DFT results

According to DFT-r2SCAN, PdNb₃Ti₄ (space group #47) has a magnetization M of 0.0 μB/atom.
At the DFT-r2SCAN level, the (001) surface of Ni3Pd11Sb2 (space group Pmmn) shows a surface energy σ of 1.3 J/m2.